{"compound": "Pb5SnTe6", "space_group": "P-3m1, #164", "system": "In_Pb (site 1 of 3), 1 in 15", "method": "BEEF-vdW", "calculated width of the largest electronic gap close to EF [eV]": 0.398, "calculated energy gap between occupied and unoccupied states [eV]": 0.000}
{"compound": "Sn2PtS4Se2", "system": "V_S[0] (site 2 of 4) in a sheet, 27-atom cell", "method": "HSE12", "calculated width of the largest electronic gap close to EF [eV]": 1.628, "calculated energy gap between occupied and unoccupied states [eV]": 1.628}
{"compound": "La3Y2LuO9", "space_group": "P3m1, #156", "method": "HSE06 hybrid DFT", "calculated width of the largest electronic gap close to EF [eV]": 3.159, "calculated energy gap between occupied and unoccupied states [eV]": 3.159}
{"compound": "barium sulphate (BaSO4)", "space_group": "Pnma, #62", "system": "V_S[0], 48-atom cell", "method": "GW (G₀W₀@r2SCAN)", "remark": "doubtful", "calculated width of the largest electronic gap close to EF [eV]": 4.766}